DFT results

* Ag₂GeTe₃ (space group Cmc2₁): r²SCAN + SOC (remark: The undoped crystal's own electrons and holes change the coefficient by 10 μV/K or more up to 10¹⁸ per cm³ at 300 K, up to 10¹⁹ at 600 K and up to 10²⁰ at 900 K, and the second set's often at heavier doping and lower temperature too. Those values, of which some even have their sign reversed, hang on the gap, and on giving electrons and holes the same relaxation time. r2SCAN usually makes a gap too narrow. HSE06 gives these bands a gap of 0.44 eV) intrinsic electrical conductivity divided by the relaxation time at room temperature 0.069 ×10¹⁸ per Ω m s, intrinsic electrical conductivity divided by the relaxation time at 600 K 0.59 ×10¹⁸ per Ω m s, intrinsic electrical conductivity divided by the relaxation time at 900 K 1.9 ×10¹⁸ per Ω m s
* ZnCoCr₄O₈ (zinc cobalt chromium oxide) (space group F-43m), (100) surface, terminated by a half layer of Co over Cr₂O₂: r²SCAN+U avg. surface energy γ_s 1.70 J m-2, energy of occupied surface states above the valence band maximum 0.55 eV, energy of the lowest unoccupied surface state below the CBM 0.51 eV, tensile surface stress averaged over both faces and all in-plane directions 1.5 N/m
* Ga₂Al₅P₄Bi₃ (space group R3m): PBEsol C33 119.5 GPa, C44 24.78 GPa, polycrystalline Poisson's ratio ν (Hill average) 0.292, speed of sound (longitudinal, polycrystalline) 4.429 km s⁻¹, transverse wave speed c_T in a polycrystalline solid 2.401 km s⁻¹, θ_D from elastic constants 273.6 K
* Ca-Ag-Au compound Ca₃AgAu₂ (space group P4/mmm): r2SCAN average QTAIM charge of Ca 1.37 e, average QTAIM charge of Ag -1.18 e, average QTAIM charge of Au -1.46 e